| formula | space group | method | remark | maximum zone-center phonon frequency (no LO-TO splitting) [cm-1] |
|---|---|---|---|---|
| AlB4N5 | I-4m2 | SevenNet-l3i5 (machine-learned potential) | without LO-TO splitting | 1071 |
| Ca2NAt | #166 | r2SCAN | without LO-TO splitting | 368 |